Computed values

Compound	Symmetry	System	Method	Remark	Result
VMnHf6N2	#38	-	HSE06	-	density of states within about 0.4 eV of the Fermi level 0.429 states/eV per atom; spin polarisation near the Fermi level -6.03 %; largest spin moment on one atom 4.227 μB
VTiC2	#141	H interstitial defect (H_i)	r2SCAN	-	change of the cell's net moment with one H atom added 0.00 μB
B4PAsSb2	#121	+3% (001) biaxial strain, out-of-plane dimension fixed	PBEsol	-	theoretical band gap 0.58 eV
C16H30N2O4	#5	-	r²SCAN+rVV10	-	bulk over shear modulus 1.98; longitudinal sound speed 3.84 km/s; transverse sound speed 2.11 km/s; mean sound speed 2.35 km/s; Debye temperature 347 K; minimum lattice thermal conductivity 1.1 W/(m K)
HfMn2Tl3Se6	#12	-	r²SCAN+rVV10	-	electrons per atom (filled shells, Se 4p) 4.7; band centre from the Fermi level (filled shells, Se 4p) -2.85 eV
Ga2AgAsS2	#115	bands: hse06, direction: fastest, kelvin: 300, field: 100, length: 50	ensemble Monte Carlo (on r²SCAN's valleys corrected by HSE06)	-	maximum drift velocity of electrons 1.89 10⁷ cm/s; field at which electrons reach 90% of their maximum velocity 17 kV/cm; field at the electrons' peak velocity 24 kV/cm; fall of the electrons' velocity between the field of its maximum and twice that field 29 %; drift velocity of electrons at 100 kV/cm 0.94 10⁷ cm/s; mean energy of electrons at 100 kV/cm 0.638 eV
titanium diantimonide	#140	isolated Ni solute atom	r2SCAN	it replaces Ti; with a chemical potential of -1.25 eV for the replaced atom	heat of solution from its element 0.98 eV
Co3FeP4O16	#6	-	r²SCAN+U and HSE06	-	largest shear thickness coupling k2 1.2 %; largest clamped film e31f 0.30 C/m²; largest harvesting figure 0.73 GPa
Ag5Sc4Tm	#123	-	r2SCAN	4f levels left out	theoretical band gap 0.00 eV
Pb3Li14K2O14	#71	-	r2SCAN	-	elastic constant (C11) 167 GPa; elastic constant (C12) 48.1 GPa; elastic constant (C13) 61.5 GPa; elastic constant (C22) 122 GPa; elastic constant (C23) 41.1 GPa; elastic constant (C33) 130 GPa
chalcopyrite MgSiP2	I-42d	interstitial H, in the growth that favours it most	r²SCAN with HSE06 band edges	-	formation energy with Fermi level in mid gap 1.33 eV
MgCa3Ba	#221	-	r2SCAN	-	magnetisation 0.030 T; spin polarisation at Fermi level -42 %
InRbPo	#11	-	r2SCAN	-	volume 42.1 Å³ per atom
Ga2Rh3Nb	#123	at the lattice parameters of VRh3Ga2	PET-OMat-S (machine-learned potential)	-	lowest optical phonon at the zone centre (negative if imaginary) 100.8 cm⁻¹
CdMg2S3	#43	S vacancy (VS), crystallographic site 16b, atomic coordinates (0.01, 0.08, 0.88)	DD-RSH-CAM	further charges may be stable	transition level above valence band (+2/0) 2.49 eV; transition level below conduction band (+2/0) 1.97 eV
In3GaP4	P-43m	-	r2SCAN	-	mean electron effective mass 0.10 electron masses